First-principles data

cubic Li$_{6}$GeO$_{4}$Br$_{2}$ [F$\bar{4}$3m, #216] / DFT-r2SCAN / convex hull distance ΔE$_{hull}$: 26 meV/atom / cohesive energy (E$_{coh}$): 4.10 eV atom⁻¹ / crystallographic density D$_{x}$: 3.18 g/cm^3